Compound & Symmetry & Theory & Energy above hull (E$_{hull}$) [meV per atom] & Cohesive energy [eV/atom] & Density of states at the Fermi level [per eV per atom] & Bare Sommerfeld coefficient [mJ/(mol K²)] & Density [g/cm^3] \\
\hline
Y3Mg3Ni2 & C2/m & r2SCAN & 56 & 3.54 & 0.80 & 15.12 & 4.14 \\